compound  space group  case  method  result
Rh2SnAs  P21/m  (11-1) surface  r2SCAN+rVV10  vacuum work function 4.60 eV
monoclinic intermetallic AgAu₄Sn  C2/m  -  r²SCAN  shear modulus 18.5 GPa; modulus of elasticity in tension 52.9 GPa; Poisson's ratio (μ) 0.43; density 15.3 g/cm3; bulk modulus B 120 GPa; A^U 1.1
monoclinic Cs₃Sr₂UTe₆ (cesium strontium uranium telluride)  C2/m  -  r2SCAN+rVV10  mean vibrational frequency 83 1/cm; Debye temperature from the first moment of the phonon density of states 159 K; largest gap in the phonon spectrum 6 1/cm; zero-point vibrational energy 15.4 meV/atom; constant-volume specific heat capacity at 298 K 0.187 J/g·K
tetragonal intermetallic MnIn₂  P4/mmm  -  GGA-PBEsol  average volume per atom 20.3 Å3/atom